First-principles data

We ran MACE-MPA-0 (machine-learned potential) on LaZrCo2Si2 (P-3m1) and found that its unit cell volume is 108.0 Å³, its number of formula units Z is 1 and its volume per atom is 18.00 Å³.

When CoB (Cmcm) is calculated with DFT (LDA), the unit-cell volume is 59.12 Å³ and the number of atoms in the cell is 8.

When AlNb3O6 (P-1, triclinic) is calculated with DFT-r2SCAN, the cell volume V (20 atoms) is 219.0 Å³.

When Ag4Al3La (R-3m, rhombohedral) is calculated with DFT-PBEsol, the unit-cell volume (hexagonal axes) is 459.4 Å³ and the number of formula units Z is 3.